Computed values

DFT (r2SCAN) run on Ga5P4As [I-4m2] finished: unit cell volume = 414.5 Å³, number of formula units Z = 2
hybrid DFT (HSE06) run on CsCl2 [C2/m] finished: unit cell volume = 513.9 Å³, number of atoms in the cell = 12
DFT (r2SCAN) run on CdZn4S5 [R3m] finished: unit cell volume (hexagonal axes) = 619.5 Å³, number of formula units Z = 3
hybrid DFT (HSE06) run on trigonal Cs3Sb2Cl9 [P-3m1] finished: unit cell volume (14 atoms) = 492.9 Å³